DFT-r2SCAN predicts that Rh$_{6}$BaB$_{4}$ (#191) has a mass density of 8.38 g/cc and a density of states at the Fermi level of 0.25 per eV per atom.
DFT-PBE gives BaAu2Ge2 (I4/mmm) a mass density of 9.57 g/cc, a signed distance to the hull of all other phases (positive above) of 8 meV per atom, an atomisation energy per atom of 3.60 eV atom⁻¹ and a density of states at the Fermi level of 0.38 per eV per atom.
r²SCAN+D4 predicts that VSbO$_{4}$ (#11) has a mass density of 4.21 g/cc and a signed distance to the hull of all other phases (positive above) of 35 meV per atom. In experiments on VSbO4 (P42/mnm), the density is 5980 kg/m³.
DFT-r2SCAN predicts that IrBiCa$_{2}$O$_{6}$ (#148) has a mass density of 7.09 g/cc, a signed distance to the hull of all other phases (positive above) of 100 meV per atom and an atomisation energy per atom of 4.95 eV atom⁻¹.
r²SCAN+rVV10 predicts that InBr (#225) has a mass density of 4.60 g/cc, a signed distance to the hull of all other phases (positive above) of 76 meV per atom and an atomisation energy per atom of 2.73 eV atom⁻¹. Experimentally, InBr (orthorhombic, Cmcm) has a density of 4.96 g/cm³.
r²SCAN+rVV10 predicts that LaAsS (#62) has a mass density of 5.74 g/cc and a density of states at the Fermi level of 0.002 per eV per atom.
r²SCAN+U gives Co$_{5}$Li$_{3}$O$_{8}$ (#166) a mass density of 5.24 g/cc and a signed distance to the hull of all other phases (positive above) of 54 meV per atom.
r²SCAN+rVV10 gives KIO2F2 (Pca21) a mass density of 3.91 g/cc, a signed distance to the hull of all other phases (positive above) of 11 meV per atom and an atomisation energy per atom of 3.23 eV atom⁻¹.
DFT-r2SCAN gives WCdCa$_{2}$O$_{6}$ (#14) a mass density of 6.21 g/cc, a signed distance to the hull of all other phases (positive above) of 9 meV per atom and an atomisation energy per atom of 5.66 eV atom⁻¹.
DFT-r2SCAN gives RuLu (#221) a mass density of 12.61 g/cc, an atomisation energy per atom of 5.76 eV atom⁻¹ and a density of states at the Fermi level of 0.79 per eV per atom.
DFT-PBEsol predicts that hcp La (P63/mmc) has a mass density of 6.679 g/cc, a mean NN distance of 3.652 angstrom, a unit-cell parameter a of 3.652 angstrom, a cell parameter along the c axis of 5.978 angstrom and a mean distance d$_{avg}$ of the 12 nearest atoms from the La site of 3.655 angstrom. As measured, La (α, P63/mmc) has a density of 6.17 g/cm³ (300 K).
r²SCAN+rVV10 predicts that cristobalite-like GeSe2 (I-42d) has a mass density of 4.73 g/cc, a signed distance to the hull of all other phases (positive above) of -34 meV per atom and an atomisation energy per atom of 3.46 eV atom⁻¹. In experiments on GeSe2 (layered, α-GeS2 type, P21/c), the density is 4.39 g/cm³. In experiments on GeSe2 (phase not stated), the cohesive energy is 3.14 eV per atom (heats of formation).
r²SCAN+rVV10 predicts that ZrHoSb (#139) has a mass density of 8.44 g/cc, a signed distance to the hull of all other phases (positive above) of -17 meV per atom and a density of states at the Fermi level of 0.96 per eV per atom.
DFT-r2SCAN predicts that NaBiGa2O6 (R3) has a mass density of 6.88 g/cc, a signed distance to the hull of all other phases (positive above) of 85 meV per atom and an atomisation energy per atom of 4.21 eV atom⁻¹.
DFT-r2SCAN gives Co2VGe (Fm-3m) a mass density of 8.55 g/cc, a signed distance to the hull of all other phases (positive above) of 37 meV per atom, an atomisation energy per atom of 4.74 eV atom⁻¹ and a density of states at the Fermi level of 0.73 per eV per atom.
DFT-r2SCAN gives PtNb$_{2}$C (#194) a mass density of 11.39 g/cc, a signed distance to the hull of all other phases (positive above) of 111 meV per atom, an atomisation energy per atom of 7.14 eV atom⁻¹ and a density of states at the Fermi level of 0.77 per eV per atom.
r²SCAN+rVV10 predicts that OsBaO$_{5}$ (#155) has a mass density of 6.66 g/cc and an atomisation energy per atom of 5.35 eV atom⁻¹.
DFT-r2SCAN predicts that Be$_{2}$Cs$_{2}$O$_{3}$ (#14) has a mass density of 3.83 g/cc, a signed distance to the hull of all other phases (positive above) of 25 meV per atom and an atomisation energy per atom of 4.75 eV atom⁻¹.
r²SCAN+rVV10 predicts that SrMg2N2 (P-3m1) has a mass density of 3.83 g/cc, a signed distance to the hull of all other phases (positive above) of -42 meV per atom and an atomisation energy per atom of 3.96 eV atom⁻¹.
DFT-PBE predicts that β-SrCN$_{2}$ (#166) has a mass density of 3.02 g/cc, a signed distance to the hull of all other phases (positive above) of -401 meV per atom and an atomisation energy per atom of 5.85 eV atom⁻¹.
r²SCAN+rVV10 gives CaNaSbTe$_{3}$ (#8) a mass density of 4.93 g/cc, a signed distance to the hull of all other phases (positive above) of 26 meV per atom and an atomisation energy per atom of 3.25 eV atom⁻¹.
DFT-r2SCAN gives Co$_{3}$O$_{4}$ (#227) a mass density of 6.14 g/cc, a signed distance to the hull of all other phases (positive above) of -98 meV per atom and an atomisation energy per atom of 5.01 eV atom⁻¹. In experiments on Co3O4 (Fd-3m), the density is 6.07 g/cm³ (spinel) and the cohesive energy is 4.6535 eV per atom (cubic, 0 K).
DFT-r2SCAN predicts that ZrNbCo2H6 (Amm2) has a mass density of 6.81 g/cc, a signed distance to the hull of all other phases (positive above) of 19 meV per atom, an atomisation energy per atom of 3.84 eV atom⁻¹ and a density of states at the Fermi level of 0.24 per eV per atom.
DFT-PBE gives Nb$_{2}$Mg$_{3}$O$_{8}$ (#166) a mass density of 4.01 g/cc, a signed distance to the hull of all other phases (positive above) of 50 meV per atom and an atomisation energy per atom of 6.03 eV atom⁻¹.